| compound | space group | functional | computed direct band gap [eV] | computed band gap including spin-orbit coupling [eV] |
|---|---|---|---|---|
| SrZn2(AsO4)2 | P21/c | HSE06 | 5.08 | 5.08 |